{"formula": "NbBiBa2O6", "sg": "C2/m, No. 12", "xc": "DFT (r2SCAN)", "shear modulus [GPa]": 43.4, "Young's modulus E [GPa]": 117, "Poisson's ratio σ": 0.35, "ρ_calc [g/cm^3]": 7.08, "bulk modulus (K) [GPa]": 133, "Ranganathan–Ostoja-Starzewski anisotropy index": 1.2}
{"formula": "TaSc2B6", "sg": "P6/mmm, No. 191", "xc": "DFT (r2SCAN)", "shear modulus [GPa]": 245, "Young's modulus E [GPa]": 547}
{"formula": "Nb6Mn3O11", "sg": "P-3m1, No. 164", "xc": "DFT (r2SCAN)", "shear modulus [GPa]": 76, "Young's modulus E [GPa]": 201}
{"formula": "CoZr3C", "sg": "Cmcm, No. 63", "xc": "DFT (r2SCAN)", "shear modulus [GPa]": 71, "Young's modulus E [GPa]": 182}
{"formula": "CuBaSi3", "sg": "I4mm, No. 107", "xc": "DFT (r2SCAN)", "shear modulus [GPa]": 52.5, "Young's modulus E [GPa]": 126, "Poisson's ratio σ": 0.20, "ρ_calc [g/cm^3]": 4.89, "bulk modulus (K) [GPa]": 70.2, "Ranganathan–Ostoja-Starzewski anisotropy index": 0.46}
{"formula": "Pd3Y2Ca2", "sg": "R-3m, No. 166", "xc": "DFT (r2SCAN)", "shear modulus [GPa]": 21.5, "Young's modulus E [GPa]": 56.7, "Poisson's ratio σ": 0.32, "ρ_calc [g/cm^3]": 5.61, "bulk modulus (K) [GPa]": 51.3, "Ranganathan–Ostoja-Starzewski anisotropy index": 1.2}
{"formula": "In2Zn4AsPTe4", "sg": "Pmm2, No. 25", "xc": "r2SCAN+rVV10", "shear modulus [GPa]": 27, "Young's modulus E [GPa]": 69}
{"formula": "Cu12Y", "sg": "I4/mmm, No. 139", "xc": "DFT (r2SCAN)", "shear modulus [GPa]": 49.8, "Young's modulus E [GPa]": 134, "Poisson's ratio σ": 0.34, "ρ_calc [g/cm^3]": 8.43, "bulk modulus (K) [GPa]": 139, "Ranganathan–Ostoja-Starzewski anisotropy index": 0.49}